Simulation summary

We ran r2SCAN+rVV10 on Tl2ThPuSe4 in P2/m and found that its energy above hull is 74 meV/atom, its cohesive energy is 4.59 eV/atom, its states at Fermi level is 0.24 per eV per atom, its unenhanced Sommerfeld coefficient is 4.48 mJ/(mol K²), its density is 8.21 g/cm³ and its formation energy with spin-orbit coupling is -1.333 eV/atom. We ran r2SCAN on Co₃Ta₂ in Fdd2, orthorhombic and found that its energy above hull is 112 meV/atom, its cohesive energy is 6.07 eV/atom, its states at Fermi level is 0.91 per eV per atom, its unenhanced Sommerfeld coefficient is 10.65 mJ/(mol K²), its density is 13.62 g/cm³ and its formation energy with spin-orbit coupling is -0.061 eV/atom. We ran r2SCAN on Ti5Nb2 in C2/c and found that its energy above hull is 77 meV/atom, its cohesive energy is 5.11 eV/atom, its states at Fermi level is 0.98 per eV per atom, its unenhanced Sommerfeld coefficient is 16.17 mJ/(mol K²) and its density is 5.75 g/cm³. When In₂Au₂Ca in Pnma, orthorhombic is calculated with r2SCAN, the energy above hull is 10 meV/atom, the cohesive energy is 3.34 eV/atom, the states at Fermi level is 0.36 per eV per atom, the unenhanced Sommerfeld coefficient is 4.25 mJ/(mol K²), the density is 9.36 g/cm³ and the formation energy with spin-orbit coupling is -0.604 eV/atom. We ran r2SCAN on InAu₄Ti₃ in P4/mmm, tetragonal and found that its energy above hull is 62 meV/atom, its cohesive energy is 4.15 eV/atom, its states at Fermi level is 0.64 per eV per atom, its unenhanced Sommerfeld coefficient is 12.00 mJ/(mol K²), its density is 12.32 g/cm³ and its formation energy with spin-orbit coupling is -0.412 eV/atom. When PtNi₂ in C2/m, monoclinic is calculated with r2SCAN, the energy above hull is 19 meV/atom, the cohesive energy is 5.08 eV/atom, the states at Fermi level is 1.01 per eV per atom, the unenhanced Sommerfeld coefficient is 7.14 mJ/(mol K²), the density is 13.99 g/cm³ and the formation energy with spin-orbit coupling is -0.082 eV/atom. We ran r2SCAN on Sn₂Al₃CoSc₃ in P6̄2m, hexagonal and found that its energy above hull is 39 meV/atom, its cohesive energy is 4.38 eV/atom, its states at Fermi level is 0.32 per eV per atom, its unenhanced Sommerfeld coefficient is 6.84 mJ/(mol K²), its density is 4.98 g/cm³ and its formation energy with spin-orbit coupling is -0.591 eV/atom. We ran r2SCAN on La3CuAu in Cmcm and found that its energy above hull is 64 meV/atom, its cohesive energy is 4.20 eV/atom, its states at Fermi level is 0.86 per eV per atom, its unenhanced Sommerfeld coefficient is 10.15 mJ/(mol K²), its density is 7.92 g/cm³ and its formation energy with spin-orbit coupling is -0.391 eV/atom. When Rh₃MgSc₄ in P4/mmm, tetragonal is calculated with r2SCAN, the energy above hull is 64 meV/atom, the cohesive energy is 5.02 eV/atom, the states at Fermi level is 0.70 per eV per atom, the unenhanced Sommerfeld coefficient is 13.28 mJ/(mol K²) and the density is 6.01 g/cm³. We ran r2SCAN+rVV10 on BiIn₂Zn in R3m, rhombohedral and found that its energy above hull is 94 meV/atom, its cohesive energy is 2.31 eV/atom, its states at Fermi level is 0.38 per eV per atom, its unenhanced Sommerfeld coefficient is 3.56 mJ/(mol K²), its density is 8.05 g/cm³ and its formation energy with spin-orbit coupling is 0.069 eV/atom. We ran r2SCAN on Zn₃PdY₄ in P4/mmm, tetragonal and found that its energy above hull is 3 meV/atom, its cohesive energy is 3.64 eV/atom, its states at Fermi level is 0.74 per eV per atom, its unenhanced Sommerfeld coefficient is 13.92 mJ/(mol K²) and its density is 6.13 g/cm³. We ran r2SCAN on InRuY₂ in P4/mmm, tetragonal and found that its energy above hull is 0.0 meV/atom, its cohesive energy is 4.76 eV/atom, its states at Fermi level is 0.40 per eV per atom, its unenhanced Sommerfeld coefficient is 3.76 mJ/(mol K²) and its density is 7.05 g/cm³. When Ga₂Ru₃Ta in P4/mmm, tetragonal is calculated with r2SCAN, the energy above hull is 66 meV/atom, the cohesive energy is 5.92 eV/atom, the states at Fermi level is 0.29 per eV per atom, the unenhanced Sommerfeld coefficient is 4.02 mJ/(mol K²), the density is 12.08 g/cm³ and the formation energy with spin-orbit coupling is -0.498 eV/atom. When SnAuSe in Pnma, orthorhombic is calculated with r2SCAN+rVV10, the energy above hull is 80 meV/atom, the cohesive energy is 3.57 eV/atom, the states at Fermi level is 0.28 per eV per atom, the unenhanced Sommerfeld coefficient is 1.98 mJ/(mol K²), the density is 9.06 g/cm³ and the formation energy with spin-orbit coupling is -0.230 eV/atom. We ran r2SCAN on Pt₆Mg₂B in Fm3̄m, cubic and found that its energy above hull is 0.0 meV/atom, its cohesive energy is 5.56 eV/atom, its states at Fermi level is 0.47 per eV per atom, its unenhanced Sommerfeld coefficient is 10.08 mJ/(mol K²), its density is 15.49 g/cm³ and its formation energy with spin-orbit coupling is -0.662 eV/atom. We ran r2SCAN on Ag₂CaAs₂ in I4/mmm, tetragonal and found that its energy above hull is 90 meV/atom, its cohesive energy is 3.16 eV/atom, its states at Fermi level is 0.39 per eV per atom, its unenhanced Sommerfeld coefficient is 4.60 mJ/(mol K²) and its density is 6.37 g/cm³. When Co₃Mg₂As in R3̄m, rhombohedral is calculated with r2SCAN, the energy above hull is 205 meV/atom, the cohesive energy is 3.54 eV/atom, the states at Fermi level is 0.44 per eV per atom, the unenhanced Sommerfeld coefficient is 6.18 mJ/(mol K²) and the density is 6.11 g/cm³. When Mn₅Si in Amm2, orthorhombic is calculated with r2SCAN, the energy above hull is 44 meV/atom, the cohesive energy is 3.61 eV/atom, the states at Fermi level is 0.51 per eV per atom, the unenhanced Sommerfeld coefficient is 7.26 mJ/(mol K²) and the density is 6.35 g/cm³. We ran r2SCAN on CeSnOS2 in P4/nmm and found that its energy above hull is 10 meV/atom, its cohesive energy is 5.16 eV/atom, its states at Fermi level is 0.90 per eV per atom, its unenhanced Sommerfeld coefficient is 10.65 mJ/(mol K²), its density is 5.46 g/cm³ and its formation energy with spin-orbit coupling is -1.961 eV/atom. When PtRhY₃ in P2₁/c, monoclinic is calculated with r2SCAN, the energy above hull is 21 meV/atom, the cohesive energy is 5.63 eV/atom, the states at Fermi level is 0.70 per eV per atom, the unenhanced Sommerfeld coefficient is 8.25 mJ/(mol K²), the density is 7.64 g/cm³ and the formation energy with spin-orbit coupling is -0.921 eV/atom. When Mo₆WTa in P4/mmm, tetragonal is calculated with r2SCAN, the energy above hull is 6 meV/atom, the cohesive energy is 6.28 eV/atom, the states at Fermi level is 0.41 per eV per atom, the unenhanced Sommerfeld coefficient is 7.60 mJ/(mol K²), the density is 12.27 g/cm³ and the formation energy with spin-orbit coupling is -0.068 eV/atom. We ran r2SCAN on In₉Ni₂ in P2/m, monoclinic and found that its energy above hull is 78 meV/atom, its cohesive energy is 2.84 eV/atom, its states at Fermi level is 0.40 per eV per atom, its unenhanced Sommerfeld coefficient is 10.4 mJ/(mol K²) and its density is 7.61 g/cm³. We ran r2SCAN on Zn₃MnZr₄ in P4/mmm, tetragonal and found that its energy above hull is 39 meV/atom, its cohesive energy is 4.04 eV/atom, its states at Fermi level is 0.55 per eV per atom, its unenhanced Sommerfeld coefficient is 10.32 mJ/(mol K²) and its density is 6.91 g/cm³. When Ir₂Y₃Ge₄ in C2/m, monoclinic is calculated with r2SCAN, the energy above hull is 78 meV/atom, the cohesive energy is 5.56 eV/atom, the states at Fermi level is 0.25 per eV per atom, the unenhanced Sommerfeld coefficient is 5.31 mJ/(mol K²), the density is 8.70 g/cm³ and the formation energy with spin-orbit coupling is -0.871 eV/atom.